DFT results

MACE-MPA-0 (machine-learned potential) run on TaNb2Sb3 [I4_1md] finished: lowest optical phonon at the zone centre (negative if imaginary) = 44.70 cm⁻¹
r2SCAN+rVV10 run on Y3N2 [R-3m] (remark: the magnetic order is undecided) finished: net magnetic moment = 0.03 μB/atom
full matrix elements in PBEsol, on HSE06's bands run on 2H-MoSe2, carriers: electrons finished: electron mobility from full matrix elements = 82 cm²/(V s)
r²SCAN run on Y3Pt4Si4 [Immm] finished: elastic constant (C11) = 143 GPa, elastic constant (C12) = 87.2 GPa, elastic constant (C13) = 126 GPa, elastic constant (C22) = 221 GPa, elastic constant (C23) = 135 GPa, elastic constant (C33) = 245 GPa
r²SCAN run on La2Ni4CuB4 [C2/m] finished: states at the Fermi level = 0.46 per eV per atom
r2SCAN+rVV10 run on SrAgSF [P4/nmm] finished: density = 5.53 g/cm³, energy above competing phases = -28 meV/atom, cohesive energy = 4.57 eV/atom
r²SCAN run on MgHfNi4 [F-43m] finished: shear modulus = 79.2 GPa, Young's modulus = 206 GPa, Poisson ratio = 0.30, density = 9.34 g/cm³, hydrostatic bulk modulus = 172 GPa, universal anisotropy index = 0.28
r²SCAN run on Mg4ZrAg [P4/mmm] finished: lowest optical phonon at the zone centre (negative if imaginary) = 74.64 cm⁻¹
r2SCAN+rVV10 run on PaBr3Cl [Cmcm] finished: energy above hull = 73 meV/atom, cohesive energy = 4.29 eV/atom, density = 4.93 g/cm³
r2SCAN+U run on Mg30CoHfO32 [P4/mmm] finished: magnetisation = 0.058 T
r2SCAN+rVV10 run on La2ZnSb [Amm2] finished: states at the Fermi level per eV per atom of its element (La 5d) = 1.06, states at the Fermi level per eV per atom of its element (La 4f) = 0.077, states at the Fermi level per eV per atom of its element (Zn 3d) = 0.011, states at the Fermi level per eV per atom of its element (Sb 5s) = 0.010, states at the Fermi level per eV per atom of its element (Sb 5p) = 0.081
r²SCAN run on 9R-BaRuO3 [R-3m], -2.4% [11-20] uniaxial strain (remark: doubtful: the average over energy may be far from the value at the Fermi level itself, and can even change the other way) finished: density of states within about 0.4 eV of the Fermi level = 0.580 states/eV per atom
r²SCAN run on tetragonal KN3 finished: rms displacement along one axis at 0 K (K) = 0.064 Å, rms displacement along one axis at 0 K (N) = 0.076 Å
r²SCAN run on SrCaZnSn [F-43m] finished: states at the Fermi level = 0.063 per eV per atom
optB86b-vdW run on TiFeNi2 [I4/mmm], cell parameters taken from TiFePt2 (remark: doubtful) finished: net magnetic moment = 0.61 μB/atom
r²SCAN run on Sc3Rh3Ge2Si [P-62m] finished: plasma frequency = 4.17 eV, rms Fermi velocity = 5.65 ×10⁵ m/s, resistivity times mean free path = 17.4 ×10⁻¹⁶ Ω m², lowest plasma frequency = 1.49 eV, highest plasma frequency = 6.91 eV, resistivity times mean free path along best axis = 6.65 ×10⁻¹⁶ Ω m²
HSE run on Ce2Fe2O3S2 [I4/mmm] finished: electronic permittivity = 5.93, refractive index = 2.44, birefringence = 0.141, reflectance below the gap = 0.175, electronic polarisability = 20.5 Å³ per formula unit
r2SCAN+rVV10 run on La2Au2Sb [P4/mbm] finished: colour CIELAB (L*) = 76, colour CIELAB (a*) = 7, colour CIELAB (b*) = 2, colour CIELAB (C*) = 7
GGA-PBEsol run on SrPbSn2O6 [Imm2], neutral O vacancy (site 2 of 3), 30-atom cell, from the pure elements finished: formation energy = 3.92 eV
r2SCAN+rVV10 with HSE06 band edges run on Fm-3m VH2(111) on P63/mmc Li3As(10-10) (remark: this method failed a lab check: a barrier's change between two metals on one substrate) finished: electron barrier = 0.263 eV, hole barrier = 0.818 eV
HSE06+D3 run on w-BAs finished: calculated least direct gap = 3.17 eV, density = 5.41 g/cm³, energy above competing phases = 10 meV/atom; vs expt.: BAs (F-43m): smallest direct gap = 4.12 eV (298 K, ellipsometry), density = 5.22 g/cm³
r2SCAN+rVV10 with HSE06 band edges run on PdS2 on PtSeTe finished: electron barrier from the lower sheet into the upper = -0.236 eV
r²SCAN run on K2Al2O3F2 [C2/m] finished: elastic constant (C46) = 0.3 GPa
r²SCAN run on CuCoSe2 [Cm] finished: largest atomic moment = 2.15 μB, magnetisation = 0.00 T, size of the spin polarisation at Fermi level = 0.00 %
r2SCAN with HSE06 band edges run on MgZn2O3 [Imm2], N on O's site, site 4d at 0 0.17 0.75 finished: emission width at 300 K (hole capture at charge -1) = 0.48 eV
r2SCAN+U run on A-site-ordered perovskite BiCu3Cr4O12 finished: electrons per atom (filled shells, Cr 3d) = 4.0, band centre from the Fermi level (filled shells, Cr 3d) = -3.16 eV, electrons per atom (filled shells, O 2p) = 5.0, band centre from the Fermi level (filled shells, O 2p) = -3.67 eV
r²SCAN run on Fe3Al9Si [P6_3/mmc] finished: mean spins with what they induce (Fe) = 1.19 μB
DD-RSH-CAM run on orthorhombic LaInO3 [Pnma], In_i finished: transition level above valence band (+3/+1) = 3.74 eV, transition level below conduction band (+3/+1) = 1.54 eV
r²SCAN run on Ag4TeO5 [C2/c] finished: mean electron effective mass = 0.56 m_e
HSE run on VIr2Zn [P4/mmm], -1% biaxial strain in the (001) plane finished: volume = 13.6 Å³/atom
r²SCAN run on La3Mg2Zn7 [R-3m] finished: shear modulus = 15.7 GPa, Young's modulus = 43.2 GPa, Poisson ratio = 0.38, density = 6.16 g/cm³, hydrostatic bulk modulus = 58.5 GPa, universal anisotropy index = 1.8
r²SCAN run on SbP2O7 [P21] finished: gap slope with pressure = 58.9 meV/GPa, calculated gap slope with log volume = -1.82 eV, calculated least direct gap slope with log volume = -1.36 eV, log moment slope with log volume = -1.51, hydrostatic bulk modulus = 30.9 GPa